First-principles data

| Crystal | Symmetry | System | Method | Remark | Result |
|---|---|---|---|---|---|
| EuFe2As2 | I4/mmm | - | r2SCAN | - | sunlight absorbed by an opaque piece 53 %; daylight through a 10 nm film 29 %; mean interband ε2 from 800 to 2500 nm 18 |
| Zn<sub>2</sub>Sc<sub>2</sub>O<sub>5</sub> | #160 | T = 300 K | r2SCAN | - | lattice thermal conductivity within one 100 nm grain (a) 8.9 W/(m K); lattice thermal conductivity within one 100 nm grain (b) 8.9 W/(m K); lattice thermal conductivity within one 100 nm grain (c) 3.7 W/(m K) |
| In<sub>2</sub>AlSb<sub>3</sub> | #119 | T = 600 K | r2SCAN+rVV10 | - | median free path (heat carriers) 100 nm; median speed (heat carriers) 1.9 km/s; median lifetime (heat carriers) 47 ps |
| MgCo<sub>6</sub>As<sub>3</sub>P | #187 | - | r2SCAN | - | log moment slope with log volume 4.00; hydrostatic bulk modulus 168 GPa |
| Ca2Pt3AuZn4 | P-4m2 | - | r2SCAN | - | states at the Fermi level per eV per atom of its element (Ca 3d) 0.29; states at the Fermi level per eV per atom of its element (Pt 5d) 0.16; states at the Fermi level per eV per atom of its element (Au 5d) 0.059; states at the Fermi level per eV per atom of its element (Zn 3d) 0.009 |
| UCr2Li3Te6 | C2/m | - | r2SCAN+rVV10 | - | calculated band gap 0.0 eV |
| La<sub>2</sub>Ir<sub>5</sub>Ga<sub>4</sub> | #69 | - | r2SCAN | - | volume 19 Å³ per atom |
| C<sub>2</sub>H<sub>7</sub>O<sub>8</sub>P<sub>2</sub>Yb | #2 | - | r2SCAN+rVV10 | - | elastic constant (C11) 88.8 GPa; elastic constant (C12) 24.6 GPa; elastic constant (C13) 26.6 GPa; elastic constant (C22) 138 GPa; elastic constant (C23) 19.2 GPa; elastic constant (C33) 37.3 GPa |
| Sc<sub>2</sub>AuAl<sub>3</sub> | #194 | (10-10)-oriented surface, 9.3 Å thick film | HSE06 | - | density of states within about 0.2 eV of the Fermi level 0.618 states/eV per atom |
| Sc<sub>4</sub>Bi<sub>3</sub> | #220 | - | r2SCAN+rVV10 | - | mean linear thermal expansion at 300 K in the full quasi-harmonic approximation by r2SCAN 15.4 10⁻⁶/K; share of the positive part of the expansion at 300 K that modes with a negative Grüneisen parameter cancel, by r2SCAN with dispersion forces 0.00 %; thermal pressure coefficient with every mode excited by r2SCAN with dispersion forces 2.92 MPa/K |
| ScPt<sub>3</sub>In<sub>2</sub> | #65 | - | r2SCAN | - | field gradient Vzz (Sc) 0.87 ×10²¹ V/m²; field gradient's asymmetry (Sc) 0.43; quadrupole coupling size (Sc) 4.64 MHz; highest NQR line (Sc) 0.975 MHz |
| Fe<sub>2</sub>Co<sub>3</sub>Ni<sub>2</sub> | #12 | (1 0 0)-oriented surface, top layer Fe, then Co | r2SCAN | - | tensile surface stress averaged over directions 1.7 N/m |
| Zr5Al3C | P63/mcm | (10-10) surface, ending in Al over Zr | r2SCAN | - | tensile surface stress averaged over directions 2.2 N/m |
| BaTi<sub>2</sub>SnO<sub>6</sub> | #160 | - | HSE06 | - | calculated least direct gap 2.83 eV; calculated band gap with spin-orbit coupling 2.65 eV |
| ZrAsO4 | Cm | electrons | HSE06 with spin–orbit coupling | - | Seebeck coefficient at 300 K (doping 1e+18 per cm³) -605 μV/K; Seebeck coefficient at 300 K (doping 1e+19 per cm³) -408 μV/K; Seebeck coefficient at 300 K (doping 1e+20 per cm³) -221 μV/K; Seebeck coefficient at 300 K (doping 1e+21 per cm³) -82 μV/K |
| titanium aluminum carbide 312 on an α-Ga<sub>2</sub>O<sub>3</sub> (0001) substrate | - | - | r2SCAN with HSE06 band edges | this method failed its lab check | electron barrier -0.43 eV; hole barrier 5.06 eV |
| Zn<sub>3</sub>BeSe<sub>4</sub> | #121 | Be vacancy defect | r2SCAN with HSE06 band edges | - | emission width at 300 K (electron capture at charge -1) 0.32 eV |
| Rb2Co3S4 | Ibam | - | r2SCAN | - | highest phonon frequency 350 cm-1; highest longitudinal phonon frequency at gamma 350 cm-1; mean phonon frequency 176 cm-1; Debye temperature of the mean phonon frequency 338 K; widest phonon gap 41 cm-1; zero point energy 32.8 meV/atom |
| ScHfZn<sub>2</sub> | #123 | - | r2SCAN | - | interband ε2 (0.5 eV) 8.3; interband ε2 (0.75 eV) 9.2; interband ε2 (1 eV) 18; interband ε2 (1.25 eV) 27; interband ε2 (1.5 eV) 24; interband ε2 (2 eV) 21 |
| Pd<sub>3</sub>AuSn<sub>2</sub> | #164 | - | HSE06 | - | volume 17 Å³ per atom |
| L21 Ru<sub>2</sub>MnSi | - | - | AM05 | - | spin moment of Mn 2.85 μB |
| PdAu<sub>2</sub>Bi<sub>6</sub> | #14 | - | r2SCAN+rVV10 | - | formation energy 0.0 eV per atom |
| FrCmCl<sub>4</sub> | #2 | - | HSE06 | - | calculated least direct gap 5.97 eV; calculated band gap with spin-orbit coupling 5.44 eV |
| SrRh2P2 | I4/mmm | - | r2SCAN | - | superconducting gap 0.35 meV; gap spread 71 %; London penetration depth 57 nm; coherence length 180 nm; Sommerfeld coefficient with phonon enhancement 10 mJ/(K² mol of formula units); states of both spins at Fermi level 0.56 per eV per atom |
| ordered Sr<sub>0.5</sub>Ca<sub>0.5</sub>MoO<sub>4</sub> | #119 | valence-band holes | HSE06 with spin–orbit coupling | The holes are so heavy that they may hop rather than move in bands, which the calculation assumes | highest power factor over relaxation time (300 K) 23 ×10¹⁰ W/(m K² s); highest power factor over relaxation time (600 K) 36 ×10¹⁰ W/(m K² s); highest power factor over relaxation time (900 K) 39 ×10¹⁰ W/(m K² s) |
| AgAlSe<sub>2</sub>O<sub>8</sub> | #12 | - | HSE06 | doubtful | hole mass (harmonic mean over directions) 3.986 m_e |
| Rh<sub>2</sub>CuZn<sub>3</sub> | #65 | using the Rh<sub>2</sub>AgZn<sub>3</sub> cell parameters | SevenNet-l3i5 (machine-learned potential) | without LO-TO splitting | highest zone-center phonon 202 cm⁻¹ |
| distorted perovskite SrHfS<sub>3</sub> | - | Eu-on-Sr substitution | r2SCAN with HSE06 band edges | - | unpaired electrons (charge +1) 6; unpaired electrons (charge 0) 7 |
| Sr<sub>2</sub>PtSn | #11 | - | r2SCAN | - | formation energy -0.8 eV per atom |
| MoFe<sub>3</sub>Pt<sub>12</sub> | #123 | - | r2SCAN | - | electrons per atom (filled shells, Mo 4d) 5.1; band centre from the Fermi level (filled shells, Mo 4d) -3.59 eV; electrons per atom (filled shells, Fe 3d) 6.3; band centre from the Fermi level (filled shells, Fe 3d) -4.21 eV; electrons per atom (filled shells, Pt 5d) 9.0; band centre from the Fermi level (filled shells, Pt 5d) -3.80 eV |
| K<sub>2</sub>SiAs<sub>2</sub> | #72 | - | r2SCAN with spin–orbit coupling | - | valence spin splitting 0.00 meV; valence spin splitting coefficient α 0.00 eV Å; conduction spin splitting 0.00 meV; conduction spin splitting coefficient α 0.00 eV Å |
| Pd<sub>6</sub>AgZn | #12 | - | r2SCAN | - | colour CIELAB (L*) 83; colour CIELAB (a*) 0.00; colour CIELAB (b*) 5; colour CIELAB (C*) 5 |